crystal  space group  method  remark  result
Cu2Au6In  C2/m  DFT-r2SCAN  -  real part of the relative permittivity at 633 nm -12; ε″(633 nm) 5.6
MgSnO3  R3c  DFT-r2SCAN  -  D_calc 5.71 g/cc; formation energy ΔEcp relative to the most competing phases 5 meV per atom; cohesive energy 4.99 eV/atom
Ti4Ni15Sb  No. 123  DFT-r2SCAN  -  5p orbital population per Sb atom (occupied states) 3.6; centroid of the occupied Sb 5p PDOS (EF = 0) -5.53 eV
LiLa2Rh4As3  No. 115  DFT-r2SCAN  -  absorption cross section per particle volume (C_abs/V) for a small sphere immersed in water, 400 to 700 nm 14 μm²/μm³; absorption cross section per particle volume (C_abs/V) for a small sphere immersed in water, 700 to 1350 nm 5.6 μm²/μm³
Zn2HfO4  No. 91  r2SCAN0, of the electrons alone, at long wavelengths  -  birefringence magnitude 0.000; optical refractive index 1.922
Ag2Cu5Al  No. 139  DFT-HSE06  -  density of states within about 0.2 eV of the Fermi energy 0.184 states/eV per atom
V3NiIr2  No. 65  DFT-r2SCAN  -  magnetic moment per atom 0.00 μ_B/atom
Co2FeB2  No. 127  r2SCAN+SOC  -  density of states within about 0.2 eV of the Fermi energy 0.764 states/eV per atom; maximum local spin moment 2.410 μB; highest atom-resolved orbital moment mL in absolute value 0.036 μB
NbS on a GaAs(100) substrate  -  r2SCAN with HSE06 band edges  this method failed its lab check  electron Schottky barrier 0.60 eV; hole Schottky barrier 0.62 eV
BaYAg10  No. 47  DFT-r2SCAN  -  DOS at EF 0.47 per eV per atom
BaZnSbF7  No. 14  DFT-r2SCAN  -  modulus of the zinc nuclear quadrupole coupling e²Qq/h 19.4 MHz; highest zero-field quadrupole resonance frequency of the Zn nuclei 5.75 MHz; electric field gradient Vzz at Sb -22.5 ×10²¹ V/m²; ηQ(Sb) 0.24; modulus of the antimony nuclear quadrupole coupling e²Qq/h 296 MHz; highest zero-field quadrupole resonance frequency of the Sb nuclei 87.7 MHz
PdCuSn2  No. 11  DFT-r2SCAN  -  bare plasma frequency ωpl 6.23 eV; r.m.s. Fermi speed 9.28 ×10⁵ m/s; ρλ 12.3 ×10⁻¹⁶ Ω m²; lowest plasma frequency ωp 5.17 eV; largest principal value of ωp 6.91 eV; ρλ product along the best axis 10.4 ×10⁻¹⁶ Ω m²
RbMoSbO6  No. 46  a fit to the RPA's screening (on r2SCAN's bands)  -  inverse screening radius 1.31 Å⁻¹
MnRhSbO6  No. 163  DFT-HSE06  -  max. abs. magnetic moment per Mn atom (within atomic spheres) 3.49 μB; max. abs. magnetic moment per Rh atom (within atomic spheres) 0.32 μB
Bi(0001)/K-ended KMgF3(001) stack  -  r2SCAN+rVV10 with HSE06 band edges  -  electron Schottky barrier 5.55 eV
NaSr4SnSe2S2  No. 111  DFT-r2SCAN  -  shear modulus G 25 GPa; Young's modulus E 63 GPa